Calculated properties

Formula & Space group & Functional & Result \\
\hline
AuAt & No. 216 & DFT (PBEsol) & unit cell volume 282.7 Å³; number of atoms in the cell 8; volume per atom 35.34 Å³ \\
Mg$_{3}$PdGa$_{2}$Al$_{3}$ & No. 189 & DFT (r2SCAN) & unit-cell volume (9 atoms) 158.9 Å³ \\
Zr$_{3}$NbFe$_{4}$P$_{4}$ & No. 6 & DFT (PBEsol) & unit cell volume (12 atoms) 159.1 Å³ \\
Cs$_{2}$Cu$_{2}$GeO$_{4}$ & No. 70 & r²SCAN+U & unit cell volume 3385 Å³; number of formula units Z 16 \\
Lu$_{2}$O$_{2}$S & No. 164 & DFT (r2SCAN) & unit cell volume (5 atoms) 77.46 Å³; volume per atom 15.49 Å³ \\
SrWS$_{4}$ & No. 88 & mBEEF & volume of the conventional unit cell (Z = 4) 659.9 Å³ \\
Ti5N4 & P-1 & DFT (r2SCAN) & unit-cell volume 188.5 Å³; number of atoms in the cell 18 \\
HfTi$_{3}$Fe$_{2}$Pd$_{3}$Sn$_{4}$ & No. 105 & DFT (r2SCAN) & volume of the conventional unit cell (26 atoms) 482.8 Å³ \\